DFT results

a-Si–O (33.3 at.% Si and 66.7 at.% O), Ag in an interstitial position, mean over sites by HSE06 (remark: this method failed its lab check; a learned potential made the glass; HSE06 spreads holes too much in silica) => U_eff (q = +1) 5.81 eV, U_eff (q = 0) 1.47 eV
a-La–O (40 at.% La and 60 at.% O), substitutional Tl on the La site, mean over sites by HSE06 (remark: this method failed its lab check; a learned potential made the glass) => U_eff (q = -1) -0.96 eV
amorphous HfSiO4, O vacancy, mean over sites by HSE06 (remark: this method failed its lab check; a learned potential made the glass) => U_eff (q = +1) -1.27 eV, U_eff (q = 0) 2.76 eV, U_eff (q = -1) -0.20 eV
a-In–O (40 at.% In and 60 at.% O), substitutional Ag on the In site, mean over sites by HSE06 (remark: this method failed its lab check; a learned potential made the glass) => U_eff (q = -1) 0.75 eV
a-Hf–O (33.3 at.% Hf and 66.7 at.% O), substitutional P on the O site, mean over sites by HSE06 (remark: this method failed its lab check; a learned potential made the glass) => U_eff (q = 0) -1.10 eV
a-Sr–Ti–O (20 at.% Sr, 20 at.% Ti and 60 at.% O), substitutional Ge on the Ti site, mean over sites by HSE06 (remark: this method failed its lab check; a learned potential made the glass; only 1 of 6 sites gave a value) => U_eff (q = -1) -1.14 eV